Calculated properties

ensemble Monte Carlo (on r²SCAN's valleys corrected by HSE06) predicts that sulvanite-type Cu3TaSe4 (P-43m) has a maximum drift velocity of electrons of 0.31 10⁷ cm/s, a field at which electrons reach 90% of their maximum velocity of 84 kV/cm, an electron mobility along the field by Monte Carlo of 59 cm²/(V s), a mean energy of electrons at 100 kV/cm of 0.091 eV, a mean velocity of electrons over their first 50 nm at 100 kV/cm of 0.30 10⁷ cm/s and a drift velocity of electrons at 100 kV/cm of 0.29 10⁷ cm/s. ensemble Monte Carlo (on r²SCAN's valleys corrected by HSE06) gives orthorhombic HfSnO4 (Cmmm) a maximum drift velocity of electrons of 2.20 10⁷ cm/s, a field at which electrons reach 90% of their maximum velocity of 420 kV/cm, an electron mobility along the field by Monte Carlo of 210 cm²/(V s), a mean energy of electrons at 300 kV/cm of 0.098 eV, a mean velocity of electrons over their first 50 nm at 300 kV/cm of 1.65 10⁷ cm/s and a drift velocity of electrons at 300 kV/cm of 1.70 10⁷ cm/s. ensemble Monte Carlo (on r²SCAN's valleys corrected by HSE06) predicts that tetragonal In5Al4P9 (I-4m2) (bands: hse06, direction: fastest, kelvin: 300, field: 100, length: 50) has a maximum drift velocity of electrons of 0.89 10⁷ cm/s, a field at which electrons reach 90% of their maximum velocity of 64 kV/cm, a fall of the electrons' velocity between the field of its maximum and twice that field of 8 %, a drift velocity of electrons at 100 kV/cm of 0.89 10⁷ cm/s, a mean energy of electrons at 100 kV/cm of 0.129 eV and a mean velocity of electrons over their first 50 nm at 100 kV/cm of 0.92 10⁷ cm/s. ensemble Monte Carlo (on r²SCAN's valleys corrected by HSE06) predicts that hexagonal KZnAs (P63/mmc) (bands: hse06, direction: fastest, kelvin: 300, field: 100, length: 50) has a maximum drift velocity of electrons of 1.82 10⁷ cm/s, a field at which electrons reach 90% of their maximum velocity of 10 kV/cm, a field at the electrons' peak velocity of 14 kV/cm, a fall of the electrons' velocity between the field of its maximum and twice that field of 34 %, a drift velocity of electrons at 100 kV/cm of 0.58 10⁷ cm/s and a mean energy of electrons at 100 kV/cm of 0.653 eV.